Computed values

Y₂CuS in Cmcm, no. 63 by r²SCAN => cell volume 345.0 Å³, number of formula units Z 4
CaGeO3 perovskite in Pnma by DFT-LDA => volume of the conventional unit cell 202.4 Å³, number of formula units Z 4